DFT results

| compound | space group | system | functional | remark | result | lab value |
|---|---|---|---|---|---|---|
| Cr2Sc2CSi2 | #12 | - | SevenNet-l3i5 (machine-learned potential) | doubtful: it relaxed to a cell whose proportions differ from the given one's by over 8% | average volume per atom 14.0 Å³ per atom | - |
| GaPd2La (11-20) surface | #166 | film 13.1 angstroms in thickness | SCAN+rVV10 | - | E_vac − E_F 3.81 eV | - |
| ZnKAs | #194 | - | r2SCAN+rVV10 | - | electron mass m* in the basal (ab) plane 0.074 m_e; m_e* along c 0.34 m_e | - |
| CrMo5V4 | #123 | - | DFT-r2SCAN | - | bulk elastic modulus 245 GPa | - |
| Cd2Ge7O16 | P-4b2 | - | DFT-r2SCAN | - | formation energy from the elements -1.74 eV/atom | - |
| HgS | #176 | - | r2SCAN+rVV10 | - | convex hull distance ΔE_hull 139 meV/atom; atomization energy per atom 2.01 eV/atom; crystal density 6.29 g/cc; energy of formation including the spin-orbit interaction -0.114 eV/atom | HgS (phase not stated): cohesive energy = 391 kJ/mol, or 2.03 eV per atom (heats of formation), density = 7.73 g/cm³, formation enthalpy = -58.2 kJ/mol (298 K) |
| Cr3Mn3Co2O16 | #8 | - | r2SCAN+U | - | plasma frequency ω_p 0.72 eV; square root of the mean-square Fermi velocity 0.81 ×10⁵ m/s; product of electrical resistivity ρ and carrier mean free path λ 86.3 ×10⁻¹⁶ Ω m²; minimum plasma frequency 0.28 eV; ω_p,max 0.97 eV; ρ_0λ along the best axis 52.5 ×10⁻¹⁶ Ω m² | - |
| In4Ag (001) surface | #87 | film 9.8 angstroms in thickness | N12 | - | calculated E_g 0.00 eV | - |
| Co2LaSb2 | #129 | - | DFT-r2SCAN | - | μ_0M_s 0.11 T; spin polarization P at the Fermi energy -11 % | - |
| CaReBr6 | R-3 | - | r2SCAN+rVV10 | - | convex hull distance ΔE_hull 38 meV/atom; atomization energy per atom 3.46 eV/atom; crystal density 5.04 g/cc; energy of formation including the spin-orbit interaction -1.059 eV/atom | - |
| TaAu3Se4 | #215 | - | DFT-PBEsol | - | Poisson's ratio ν_H in the Hill approximation 0.284; polycrystalline P-wave velocity 2.663 km/s; v_t (polycrystal) 1.463 km/s; Debye characteristic temperature from elastic data 161.5 K | - |
| La3Sb2As | Immm | - | r2SCAN+rVV10 | - | ρ × λ (worst axis) 273 ×10⁻¹⁶ Ω m² | - |
| HfPtGa6 | R-3m | - | DFT-r2SCAN | - | calculated E_g 0.00 eV | - |
| CaRuIn | Pnma | - | MACE-MPA-0 (machine-learned potential) | - | arithmetic mean of the Voigt and Reuss shear moduli 25.92 GPa; polycrystalline Young's modulus (Hill) 68.89 GPa; Poisson's ratio ν_H in the Hill approximation 0.329; polycrystalline P-wave velocity 4.019 km/s; v_t (polycrystal) 2.029 km/s; Debye characteristic temperature from elastic data 239.9 K | - |
| Cr2Dy2C3 | #12 | - | DFT-r2SCAN | - | G-modulus 77.6 GPa; Young's modulus of elasticity 200 GPa; transverse contraction ratio 0.29; crystal density 8.24 g/cc; K 157 GPa; universal anisotropy 0.65 | - |
| GaCoMo | #107 | - | DFT-r2SCAN | - | mean imaginary part of the interband dielectric function from 800 to 2500 nm 29 | - |